Computed values

monolayer PtTe2 on 1T-TaSe2 | r2SCAN+rVV10 | unrelaxed work of separation 0.329 J/m² | spacing 3.34 Å | work function of the contact 4.83 eV
TiSe$_{2}$–single-layer SnS$_{2}$ interface | r2SCAN+rVV10 | unrelaxed work of separation 0.245 J/m² | spacing 3.309 Å | work function of the contact 5.520 eV | change of vacuum level on adding the sheet -0.061 eV
Bi(0001)–single-layer GeS interface | r2SCAN+rVV10 | unrelaxed work of separation 0.349 J/m² | spacing 3.09 Å | work function of the contact 4.15 eV | change of vacuum level on adding the sheet 0.166 eV
TiTe$_{2}$–single-layer SnSe interface | r2SCAN+rVV10 | unrelaxed work of separation 0.346 J/m² | spacing 3.37 Å | work function of the contact 5.03 eV | change of vacuum level on adding the sheet -0.318 eV
NiAl(110)–single-layer h-BN interface | r2SCAN+rVV10 | unrelaxed work of separation 0.312 J/m² | spacing 3.618 Å | work function of the contact 4.907 eV | change of vacuum level on adding the sheet -0.542 eV
monolayer Bi2Se3 on PtTe | r2SCAN+rVV10 | unrelaxed work of separation 0.303 J/m² | spacing 3.30 Å | work function of the contact 4.78 eV | change of vacuum level on adding the sheet 0.179 eV
Co(0001)–single-layer MoTe$_{2}$ interface | r2SCAN+rVV10 | unrelaxed work of separation 1.212 J/m² | spacing 2.498 Å | work function of the contact 5.151 eV | change of vacuum level on adding the sheet -0.883 eV
monolayer SnS on Nb2CS2 | r2SCAN+rVV10 | unrelaxed work of separation 0.408 J/m² | spacing 3.00 Å | work function of the contact 5.80 eV | change of vacuum level on adding the sheet -0.877 eV
In(001)–single-layer PtS$_{2}$ interface | r2SCAN+rVV10 | unrelaxed work of separation 0.552 J/m² | spacing 2.839 Å | work function of the contact 4.019 eV
Rh(100)–single-layer SnSe interface | r2SCAN+rVV10 (remark: the sheet didn't stay whole) | unrelaxed work of separation 3.193 J/m² | spacing 1.951 Å | work function of the contact 5.201 eV | change of vacuum level on adding the sheet -1.203 eV
ZrC(100)–single-layer WSi$_{2}$N$_{4}$ interface | r2SCAN+rVV10 | unrelaxed work of separation 0.400 J/m² | spacing 3.35 Å | work function of the contact 4.002 eV | change of vacuum level on adding the sheet -0.411 eV
PtTe$_{2}$–single-layer TiS$_{3}$ interface | r2SCAN+rVV10 | unrelaxed work of separation 0.317 J/m² | spacing 3.394 Å | work function of the contact 4.384 eV | change of vacuum level on adding the sheet 0.634 eV